Calculated properties

TaMoRuCo4Rh (Amm2)
functional: r²SCAN
longest Mo–neighbour distance in the first coordination sphere: 2.694 Å